DFT results

r²SCAN run on Ba4HfO6 (space group R-3c), (01-12) surface, ending in half a plane of Ba over O, from the bulk band edges finished: surface ionization potential = 2.1 eV
r²SCAN run on PtTiZn2 (space group F-43m) finished: unscreened Drude ħω_p = 2.24 eV, position of the lowest plasmon resonance = 14.43 eV, plasmonic FOM (−Re ε/Im ε) at 633 nm = 0.06, fraction of incident sunlight absorbed by an opaque specimen = 45 %, visible light transmission (VLT) through a 10 nm film = 26 %, avg. Im ε_inter for λ from 800 to 2500 nm = 23
r²SCAN run on La2MgO6Ru (space group R-3) finished: me* = 3.80 m₀
r2SCAN+DMFT at 600 K with J = 0.3 eV run on TiVN2 (space group R-3m), j: 0.3, double counting: following, bands: r2scan, kelvin: 600 finished: smaller of the magnetic-ion shares of the valence and conduction band edge states in DMFT, taken as 0 when no gap exists or a wide band sets it = 0.00 %
PBEsol+DMFT run on AlFe2Ti (space group P4/mmm) finished: largest long-lived d-shell local moment in the paramagnetic state = 0.402 μ_B, largest instantaneous d-shell moment m_inst = 1.701 μ_B
r2SCAN with HSE06 band edges run on BaIn2O4 (space group P21/c), point defect Mg_In, on the 4e position, fractional coordinates 0.08, 0.24, 0.19 (remark: further charges may be stable) finished: E(0/+2) - E_VBM = 0.53 eV, E_CBM - E(0/+2) = 2.18 eV, E(−1/0) - E_VBM = 0.95 eV, E_CBM - E(−1/0) = 1.75 eV
HLE17 run on CdCu2S2SeSiTe (space group P1) finished: calculated VBM–CBM gap = 1.3 eV
r2SCAN shifted to the HSE06 gap run on Cu2O7Sr2Y2 (space group Ima2) finished: index of refraction along a at a wavelength of 589 nm = 1.96, b-axis refractive index at 589 nm = 2.36, refractive index along the c axis at 589 nm = 2.35
r²SCAN run on AsAuCs2 (space group Cmcm), neutral point defect V_Au, 32-atom simulation cell (remark: doubtful: the moment doesn't fit the electron count, so bands are partly filled on this k-mesh) finished: total spin magnetic moment of the cell = 0.756 μ_B, highest spin magnetic moment among all atomic sites = 0.133 μ_B
r²SCAN run on Sn3Sr4Tl (space group Pmm2) finished: V/N = 35 Å3/atom
r²SCAN run on Ru3ScTi2 (space group P4/mmm) finished: product of resistivity and electron mean free path along the least favourable axis = 14.7 ×10⁻¹⁶ Ω m²
PBEsol run on FeGe3Ni2 (021) surface (space group Pnma) finished: specific surface energy = 1.7 J/m^2
r2SCAN with HSE06 band edges run on O4SnZn2 (space group Cmmm), point defect F_O, Wyckoff 4j, x = 0, y = 0.28, z = 0.5 finished: E(0/+1) - E_VBM = 2.47 eV, E_CBM - E(0/+1) = 0.01 eV
r²SCAN run on O4PSm (space group P21/c) finished: electronic dielectric constant = 3.31, ε_ion = 7.69, n = 1.82, Δn = 0.067, below-bandgap Fresnel reflectance = 0.084, electronic polarizability = 7.40 Å³ per formula unit
r²SCAN run on Co3Rh2Se8 (space group C2/m) finished: average partial charge on cobalt by Bader partitioning = 0.63 e, average partial charge on rhodium by Bader partitioning = 0.27 e, average partial charge on selenium by Bader partitioning = -0.30 e
optB86b-vdW run on ZnSnBrF3 (space group R3m) finished: V/N = 25 Å3/atom
r2SCAN with HSE06 band edges run on As4Be2SiSn (space group I-4), point defect Eu_Sn finished: E(0/+1) - E_VBM = 0.11 eV, E_CBM - E(0/+1) = 1.21 eV, E(−1/0) - E_VBM = 0.43 eV, E_CBM - E(−1/0) = 0.89 eV, E(−2/−1) - E_VBM = 1.04 eV, E_CBM - E(−2/−1) = 0.28 eV
r2SCAN+rVV10 run on film of SrSnO3(010) [Pnma] on BaSrTi2O6(110) [I4mm] [perovskite (100)] finished: work of separation = 2.99 J/m^2, smallest cross-interface atomic separation = 1.94 Å, interfacial dipole shift = -2.64 eV
r²SCAN run on Rb5Hf2F13 (space group C2/m) finished: formation enthalpy = -3.6 eV atom⁻¹
r²SCAN run on GaMg2Pd8 (space group C2/m) finished: small-sphere absorption in water over the 400–700 nm range = 19 μm²/μm³, small-sphere absorption in water over the 700–1350 nm range = 4.8 μm²/μm³
r²SCAN run on C2IrU2 (space group I4/mmm) finished: color coordinate L* = 76, a* = 1, yellowness (b*) = 0.00, C* (CIELAB color) = 1
r²SCAN run on CaIrO5Zn (space group C2/c) finished: cohesive energy including spin-orbit coupling = 4.63 eV atom⁻¹
PBEsol run on Au5SbSi (space group P4/mmm) finished: cell parameter a = 4.295 Å, unit cell dimension c = 6.956 Å, volumetric mass density = 14.68 g/cm3, mean nearest-neighbor separation = 2.688 Å
r²SCAN run on Cu2CdGeS3Se (space group Cm) finished: me* = 0.11 m₀
r²SCAN run on Au5Ca6In (space group Cmmm) finished: wavelength at the reflectance minimum = 480 nm, reflectivity at the dip = 34 %
r²SCAN run on BaO8PtV2 (space group C2/m) finished: 5p orbital population per Ba atom (occupied states) = 5.9, VBM-referenced center of mass of the occupied Ba 5p partial DOS = -10.95 eV, 5d orbital population per Pt atom (occupied states) = 7.4, VBM-referenced center of mass of the occupied Pt 5d partial DOS = -3.78 eV, 3d orbital population per V atom (occupied states) = 3.0, VBM-referenced center of mass of the occupied V 3d partial DOS = -3.66 eV
r²SCAN run on Bi3MnRh (space group Cmmm) finished: bulk modulus K = 36 GPa
r2SCAN+rVV10 run on Cs4P2PdSe8 (space group P21/c) finished: formation enthalpy = -0.9 eV atom⁻¹
PBEsol run on AsHgSb (space group P3m1) (remark: without LO-TO splitting) finished: highest optical phonon frequency at Γ = 174 cm-1
HSE06 run on O17V9 (space group P1) finished: largest absolute integrated magnetization in any V atomic sphere = 1.44 μ_B, largest absolute integrated magnetization in any O atomic sphere = 0.10 μ_B
HSE06 run on CrMo3Ru2 (space group R-3m) finished: calculated VBM–CBM gap = 0.0 eV
r2SCAN+rVV10 run on Ge2SSe (space group Pmc21), at T = 600 K finished: median group velocity vg of the heat carriers in the direction of maximum thermal conductivity = 1.8 km/s, median lifetime of heat-carrying phonons along the direction of highest thermal conductivity = 5.4 ps